Computed values

With HSE06, we obtain for the (111) surface of SrCa5O6 (space group C2/m) (ending in SrCaO2 over Ca2O2, from the bulk band edges) a surface ionization energy of 4.60 eV. With r2SCAN, we obtain for the (0001) surface of BaTi4(PO4)6 (space group R-3) (ending in Ti over 3 O, from the bulk band edges) a surface ionization energy of 5.07 eV. Calculations on a (001)-oriented surface of tetragonal Hg1 Mn3 Te4 (space group P-4m2) with r2SCAN+rVV10 yield a surface ionization energy of 5.65 eV. In experiments on O1 Zn1 (zincite, P63mc), the surface ionisation energy is 7.8 eV (film, nanostructure, nanocrystalline coating, surface not cleaned in vacuum, XPS valence band edge). With HSE06, we obtain for a (11-20)-oriented surface of hexagonal O1 Zn1 (space group P63mc) (terminated by O1 Zn1 over O1 Zn1, from the bulk band edges) a surface ionization energy of 6.95 eV. Calculations on a (110)-oriented surface of scheelite ThGeO4 (terminated by 2 O over ThGe, from the bulk band edges) with r2SCAN yield a surface ionization energy of 7.18 eV. Calculations on a (010)-oriented surface of beta-Li2BeSiO4 (terminated by O over LiBe, O and O, from the bulk band edges) with HSE06 yield a surface ionization energy of 7.90 eV. Calculations on a (11-1)-oriented surface of monoclinic As1 Mg2 P3 Sn2 (space group C2) (terminated by MgSnAsP over MgSnP2, from the bulk band edges) with HSE06 yield a surface ionization energy of 5.66 eV. With r2SCAN+U, we obtain for a (10-14)-oriented surface of O3-NaCoO2 (spin-paired calculation) a surface ionization energy of 4.44 eV. With r2SCAN, we obtain for the (10-10) surface of SrAs2O6 (space group P63/mcm) (ending in 2 O over As, from the bulk band edges) a surface ionization energy of 9.10 eV. With HSE06, we obtain for the (20-1) surface of Na2UTe2O10 (space group C2/m) (ending in O over Na, from the bulk band edges) a surface ionization energy of 8.47 eV. Calculations on a (010)-oriented surface of orthorhombic Br2 K1 Li1 (space group Cmcm) (7.2 Å thick film) with mBEEF yield a surface ionization energy of 7.09 eV. Calculations on the (-111) surface of Sn2Se3S (space group P-1) (ending in Se over S, from the bulk band edges) with HSE06 yield a surface ionization energy of 6.52 eV. Calculations on a (001)-oriented surface of tetragonal N1 Nb1 (space group I41md) (terminated by Nb over N, from the bulk band edges) with HSE06 yield a surface ionization energy of 5.24 eV. With HSE06, we obtain for the (11-1) surface of AgPdZr2F11 (space group C2/m) (ending in F over F, from the bulk band edges) a surface ionization energy of 8.64 eV. Calculations on a (001)-oriented surface of Ruddlesden-Popper Ba2ZrS4 (terminated by S over Ba, from the bulk band edges) with r2SCAN+rVV10 yield a surface ionization energy of 4.66 eV. With HSE06, we obtain for a (01-12)-oriented surface of rhombohedral Ca4 O6 Ru1 (space group R-3c) (terminated by half a layer of Ca over O, from the bulk band edges) (remark: The ionisation energy lies outside the usual range, so it may be wrong) a surface ionization energy of 1.26 eV.